When trigonal Cd$_6$Se$_5$Te in P3m1, No. 156 is calculated with PET-OMat-S (machine-learned potential), the volume of the unit cell (12 atoms) is 371.1 Å³.
When monoclinic W$_2$SSe$_3$ in P2$_1$/m, No. 11 is calculated with optB88-vdW, the unit cell volume is 250.0 Å³ and the number of formula units Z is 2.
When GePb8C3 in P3m1 is calculated with r²SCAN, the unit cell volume (Z = 1) is 316.8 Å³.
When monoclinic CuI$_2$Cl in P2$_1$/m, No. 11 is calculated with PBEsol, the volume of the conventional unit cell is 233.9 Å³, the number of formula units Z is 2 and the volume per atom is 29.24 Å³.
When triclinic La$_4$Ni$_3$PtO$_{10}$ in P$\bar{1}$, No. 2 is calculated with r²SCAN, the unit-cell volume is 234.9 Å³ and the number of atoms in the cell is 18.
We ran PBEsol on tetragonal MgCdSe$_2$ in P$\bar{4}$m2, No. 115 and found that its unit cell volume is 108.6 Å³, its number of formula units Z is 1 and its volume per atom is 27.15 Å³.
We ran r2SCAN+D4 on cubic boron monophosphide and found that its volume of the unit cell (Z = 4) is 92.38 Å³.
We ran r²SCAN on tetragonal BaY$_2$Ag$_3$ in P4/mmm, No. 123 and found that its volume of the unit cell is 159.8 Å³, its number of formula units Z is 1 and its volume per atom is 26.64 Å³.